Computed values

At the r2SCAN+SOC level, neutral antisite Ge on the Cu sublattice (site 2 of 2) in La$_{2}$Cu$_{3}$Ge in Fmmm, #69 (36-atom supercell, elemental reference states) (remark: doubtful: it includes the strain energy of another functional's geometry) shows an energy of formation of -1.33 eV.
At the rev-vdW-DF2 level, a neutral Sn-site vacancy (site 3 of 3) in ordered Sn$_{0.3}$Ge$_{0.7}$ in Imm2, #44 (Sn-rich limit, 30-atom supercell) (remark: doubtful: it includes the strain energy of another functional's geometry) shows an energy of formation of 1.72 eV.
According to BLYP, neutral antisite Sb on the Pd sublattice (site 2 of 2) in Pd$_{6}$InSb in P$\bar{6}$m2, #187 (24-atom supercell, elemental reference states) (remark: doubtful: it includes the strain energy of another functional's geometry) has an energy of formation of 1.77 eV.
According to DFT (PBEsol), a neutral F interstitial in Cs2MnSe2 in Ibam (30-atom cell, from the pure elements) (remark: not the ground state) has an energy of formation of -2.96 eV.
At the DFT (PBEsol) level, neutral antisite C on the Si sublattice (site 3 of 7) in Si$_{13}$C in Imm2, #44 (C-rich limit, 28-atom supercell) shows an energy of formation of 2.02 eV.
According to r2SCAN meta-GGA, a neutral O-site vacancy in Ca$_{4}$Ru$_{6}$O$_{19}$ in I23, #197 (2a site (0, 0, 0), O-rich conditions) has an energy of formation of 1.50 eV.
At the r2SCAN meta-GGA level, a neutral C-site vacancy in HfNb$_{2}$C$_{2}$ in R$\bar{3}$m, #166 (C-rich growth conditions) shows an energy of formation of 2.63 eV.
At the HSE06 hybrid DFT level, a neutral O-site vacancy in AcInO$_{3}$ in Pnma, #62 (O-rich growth conditions) shows an energy of formation of 4.78 eV.
At the HSE06 hybrid DFT level, a neutral In vacancy (6-fold site) in Cu2In3 in P-3m1 (30-atom cell, In-rich) (remark: doubtful: it includes the strain energy of another functional's geometry) shows an energy of formation of 0.37 eV.
According to DFT (PBEsol), neutral interstitial Ca in ordered Sr$_{0.5}$Ca$_{0.5}$Ga$_{2}$O$_{4}$ in Imm2, #44 (28-atom supercell, elemental reference states) has an energy of formation of -0.97 eV.
According to PET-OMAD-S (machine-learned potential), a neutral Pd-site vacancy (next to 7 Ga, 1 Hf and 6 Pd) in HfPd$_{3}$Ga$_{2}$ in P$\bar{3}$m1, #164 (36-atom supercell, elemental reference states) has an energy of formation of 1.45 eV.
At the r2SCAN meta-GGA level, a neutral Sc-site vacancy in Sr$_{2}$ScGaO$_{5}$ in Ima2, #46 (Sc-rich growth conditions) shows an energy of formation of 12.88 eV.
According to r2SCAN meta-GGA, a neutral Ir-on-Co antisite in NbIrCo4 in F-43m (24-atom cell, from the pure elements) has an energy of formation of 0.31 eV.
According to SOGGA11, a neutral Sb-site vacancy (site 1 of 3) in Sr$_{2}$CaPd$_{3}$Sb$_{4}$ in P$\bar{4}$m2, #115 (30-atom supercell, elemental reference states) (remark: doubtful: it includes the strain energy of another functional's geometry) has an energy of formation of 1.20 eV.
According to DFT (PBEsol), a neutral Ta-site vacancy (site 1 of 2) in Ta$_{4}$VMoC$_{4}$ in P$\bar{1}$, #2 (30-atom supercell, elemental reference states) has an energy of formation of 3.82 eV.
According to vdW-DF2, a neutral Te vacancy (site 2 of 2) in a sheet of In8Te2Se3S3 (32-atom cell, from the pure elements) (remark: doubtful: it includes the strain energy of another functional's geometry) has an energy of formation of 0.55 eV.
According to HSE06 hybrid DFT, a neutral P-site vacancy (site 5 of 7) in ordered Ga$_{0.75}$Al$_{0.25}$P$_{0.875}$Sb$_{0.125}$ in P1, #1 (32-atom supercell, elemental reference states) (remark: doubtful: it includes the strain energy of another functional's geometry) has an energy of formation of 3.64 eV.
According to rVV10, neutral antisite Se on the Sn sublattice (site 1 of 4) in ZrSn$_{4}$S$_{7}$Se$_{3}$ in P3m1, #156 (45-atom supercell, elemental reference states) has an energy of formation of 2.07 eV.
At the r2SCAN+U level, a neutral O-site vacancy in Ac$_{2}$CoHfO$_{6}$ in P2$_{1}$/c, #14 (O-rich growth conditions) shows an energy of formation of 6.64 eV.
According to r2SCAN meta-GGA, a neutral Al-site vacancy in La$_{3}$AlTiS$_{7}$ in P6$_{3}$, #173 (Al-rich growth conditions) has an energy of formation of 2.97 eV.
At the HSE06 hybrid DFT level, neutral antisite Hf on the Zr sublattice (site 2 of 2) in ordered Hf$_{0.25}$Zr$_{0.75}$N in P$\bar{6}$m2, #187 (32-atom supercell, elemental reference states) (remark: doubtful: it includes the strain energy of another functional's geometry) shows an energy of formation of 0.12 eV.
According to r2SCAN+rVV10, a neutral Sn-site vacancy in SnSeS in P6$_{3}$mc, #186 (Sn-rich growth conditions) (remark: ends as Se on Sn's site beside a vacancy of Se) has an energy of formation of 2.90 eV.
According to MACE-MPA-0 (machine-learned potential), neutral interstitial Se in PbCd$_{5}$S$_{3}$Se$_{3}$ in Cm, #8 (36-atom supercell, elemental reference states) has an energy of formation of 1.01 eV.
According to HSE06 hybrid DFT, neutral antisite Ge on the Se sublattice (site 2 of 7) in ordered Sn$_{0.125}$Ge$_{0.875}$Se$_{0.875}$Te$_{0.125}$ in Pm, #6 (32-atom supercell, elemental reference states) (remark: doubtful: it includes the strain energy of another functional's geometry) has an energy of formation of 2.22 eV.